Formula  Symmetry  Theory  Result
Zr<sub>3</sub>O<sub>2</sub>  Ama2  r2SCAN meta-GGA  volume of the conventional unit cell 303.2 Å³; number of formula units Z 4
ZnInPS  R3m  HSE06 hybrid DFT  volume of the conventional unit cell (hexagonal axes) 277.0 Å³; number of atoms in the cell 12; volume per atom 23.08 Å³
Li<sub>2</sub>CdSiTeSe<sub>3</sub>  Cm  PET-OMAD-S (machine-learned potential)  unit cell volume 397.0 Å³; number of atoms in the cell 16; volume per atom 24.81 Å³
Cs<sub>2</sub>ZrI<sub>6</sub>  Fm-3m  r2SCAN+rVV10  volume of the conventional unit cell 1562 Å³; number of atoms in the cell 36